According to DFT (r2SCAN), IrGa3 in #44 has a ρλ along the worst axis of 84.7 ×10⁻¹⁶ Ω m².
According to PET-OMat-S (machine-learned potential), La2CuZnN in #123 has an atomic volume of 21 A^3/atom.